Formula & Symmetry & Method & Result \\
\hline
VCoNiGa & I-4m2 & DFT-r2SCAN & resistivity–mean free path product along the worst axis 18.4 ×10⁻¹⁶ Ω m²; spin polarization P of the electric current 97 % \\
YPd$_{2}$Zn$_{2}$ & I4/mmm & DFT-r2SCAN & resistivity–mean free path product along the worst axis 14.0 ×10⁻¹⁶ Ω m² \\
TlPuO & P4/nmm & DFT-r2SCAN & resistivity–mean free path product along the worst axis 64.1 ×10⁻¹⁶ Ω m²; spin polarization P of the electric current -22 % \\
LaSbTe & Pnma & r2SCAN+rVV10 & resistivity–mean free path product along the worst axis 894 ×10⁻¹⁶ Ω m² \\
Mn$_{2}$CoAl$_{3}$ & P4/mmm & DFT-r2SCAN & resistivity–mean free path product along the worst axis 23.2 ×10⁻¹⁶ Ω m² \\
Y$_{2}$RuGa$_{3}$ & R-3m & DFT-r2SCAN & resistivity–mean free path product along the worst axis 16.5 ×10⁻¹⁶ Ω m² \\
Mg$_{2}$Ni$_{2}$Ga & C2/c & DFT-r2SCAN & resistivity–mean free path product along the worst axis 27.4 ×10⁻¹⁶ Ω m² \\
Y$_{4}$In$_{3}$Te$_{8}$ & C2/m & r2SCAN+rVV10 & resistivity–mean free path product along the worst axis 130 ×10⁻¹⁶ Ω m² \\
ScMo$_{2}$B$_{2}$ & P4/mbm & DFT-r2SCAN & resistivity–mean free path product along the worst axis 18.4 ×10⁻¹⁶ Ω m² \\
SrMnGa$_{2}$Ge & P4/mmm & DFT-r2SCAN & resistivity–mean free path product along the worst axis 32.3 ×10⁻¹⁶ Ω m² \\
Mn$_{2}$PdTe$_{4}$ & C2/m & DFT-r2SCAN & resistivity–mean free path product along the worst axis 45.6 ×10⁻¹⁶ Ω m² \\
ScMn2GeC & Cmcm & DFT-r2SCAN & resistivity–mean free path product along the worst axis 74.4 ×10⁻¹⁶ Ω m² \\
Y$_{2}$Ir$_{4}$GeSi$_{3}$ & P-4m2 & DFT-r2SCAN & resistivity–mean free path product along the worst axis 51.4 ×10⁻¹⁶ Ω m² \\
Tc$_{2}$H & P-3m1 & DFT-r2SCAN & resistivity–mean free path product along the worst axis 7.33 ×10⁻¹⁶ Ω m² \\
Ni2In-type MnPtGa & - & DFT-r2SCAN & resistivity–mean free path product along the worst axis 11.2 ×10⁻¹⁶ Ω m²; spin polarization P of the electric current 30 % \\
Zr$_{5}$Sn$_{2}$Si$_{2}$ & Cmce & DFT-r2SCAN & resistivity–mean free path product along the worst axis 41.2 ×10⁻¹⁶ Ω m² \\